Simulation summary

[r²SCAN+rVV10] Rb2KTlCl6 (P2_1/c, No. 14): electrons per atom (filled shells, Tl 6p) = 1.3, electrons per atom (filled shells, Cl 3p) = 5.6, band centre from the valence band top (filled shells, Cl 3p) = -0.69 eV
[r2SCAN] K2ThO3 (C2/m, No. 12): electrons per atom (filled shells, O 2p) = 4.9, band centre from the valence band top (filled shells, O 2p) = -1.04 eV
[r²SCAN+rVV10] C12H16N2O4Se (C2, No. 5): electrons per atom (filled shells, N 2p) = 4.0, band centre from the valence band top (filled shells, N 2p) = -6.75 eV, electrons per atom (filled shells, Se 4p) = 1.4, band centre from the valence band top (filled shells, Se 4p) = -4.84 eV
[r2SCAN] NiRhGe2 (Pmc2_1, No. 26): electrons per atom (filled shells, Ge 4p) = 2.7, band centre from the Fermi level (filled shells, Ge 4p) = -3.89 eV
[r²SCAN+rVV10] Rb3P11 (Pbcn, No. 60): electrons per atom (filled shells, Rb 4p) = 6.0, band centre from the valence band top (filled shells, Rb 4p) = -10.91 eV, electrons per atom (filled shells, P 3p) = 3.5, band centre from the valence band top (filled shells, P 3p) = -3.17 eV
[r2SCAN] La3Co2In4 (P-6, No. 174): electrons per atom (filled shells, La 5d) = 2.3, band centre from the Fermi level (filled shells, La 5d) = -1.97 eV, electrons per atom (filled shells, La 4f) = 0.2, band centre from the Fermi level (filled shells, La 4f) = -1.24 eV, electrons per atom (filled shells, Co 3d) = 7.8, band centre from the Fermi level (filled shells, Co 3d) = -1.99 eV
[r2SCAN] LaCoRhAs2 (P4/nmm, No. 129): electrons per atom (filled shells, Rh 4d) = 8.3, band centre from the Fermi level (filled shells, Rh 4d) = -2.97 eV, electrons per atom (filled shells, As 4s) = 1.5, band centre from the Fermi level (filled shells, As 4s) = -11.75 eV, electrons per atom (filled shells, As 4p) = 3.5, band centre from the Fermi level (filled shells, As 4p) = -4.11 eV
[r2SCAN] CrCuAu6 (P4/mmm, No. 123): electrons per atom (filled shells, Cr 3d) = 5.0, band centre from the Fermi level (filled shells, Cr 3d) = -1.49 eV, electrons per atom (filled shells, Cu 3d) = 9.8, band centre from the Fermi level (filled shells, Cu 3d) = -2.31 eV, electrons per atom (filled shells, Au 5d) = 9.7, band centre from the Fermi level (filled shells, Au 5d) = -4.66 eV
[r2SCAN] Am3SbO7 (P-1, No. 2): electrons per atom (filled shells, Am 6d) = 1.1, band centre from the valence band top (filled shells, Am 6d) = -4.97 eV, electrons per atom (filled shells, Am 5f) = 6.3, band centre from the valence band top (filled shells, Am 5f) = -1.09 eV, electrons per atom (filled shells, Sb 5s) = 0.7, band centre from the valence band top (filled shells, Sb 5s) = -10.13 eV
[r2SCAN] Pd2CuGa6 (P-3m1, No. 164): electrons per atom (filled shells, Ga 4p) = 2.0, band centre from the Fermi level (filled shells, Ga 4p) = -3.65 eV
[r2SCAN] Pb2MgUO6 (P21/c): electrons per atom (filled shells, Pb 6s) = 1.8, band centre from the valence band top (filled shells, Pb 6s) = -5.89 eV, electrons per atom (filled shells, Pb 6p) = 0.9, band centre from the valence band top (filled shells, Pb 6p) = -3.42 eV, electrons per atom (filled shells, U 6d) = 1.8, band centre from the valence band top (filled shells, U 6d) = -4.29 eV
[r2SCAN] CeYO2Te (I4mm, No. 107): electrons per atom (filled shells, O 2p) = 4.8, band centre from the valence band top (filled shells, O 2p) = -5.02 eV, electrons per atom (filled shells, Te 5s) = 1.7, band centre from the valence band top (filled shells, Te 5s) = -11.48 eV, electrons per atom (filled shells, Te 5p) = 4.7, band centre from the valence band top (filled shells, Te 5p) = -2.96 eV
[r2SCAN] ScAg6Si2 (P4/mmm, No. 123): electrons per atom (filled shells, Sc 3d) = 1.9, band centre from the Fermi level (filled shells, Sc 3d) = -1.99 eV, electrons per atom (filled shells, Ag 4d) = 9.8, band centre from the Fermi level (filled shells, Ag 4d) = -5.13 eV, electrons per atom (filled shells, Si 3p) = 3.3, band centre from the Fermi level (filled shells, Si 3p) = -3.81 eV
[r2SCAN] Y4Ag3In2 (C2/m, No. 12): electrons per atom (filled shells, In 5p) = 2.7, band centre from the Fermi level (filled shells, In 5p) = -2.01 eV
[r²SCAN+rVV10] CaAgScCl6 (P-31c, No. 163): electrons per atom (filled shells, Ag 4d) = 9.9, band centre from the valence band top (filled shells, Ag 4d) = -1.35 eV, electrons per atom (filled shells, Sc 3d) = 1.5, electrons per atom (filled shells, Cl 3p) = 5.6, band centre from the valence band top (filled shells, Cl 3p) = -2.41 eV
[r²SCAN+rVV10] KMg2(HPO4)(PO4)·15H2O (P1, No. 1): electrons per atom (filled shells, O 2p) = 5.1, band centre from the valence band top (filled shells, O 2p) = -3.29 eV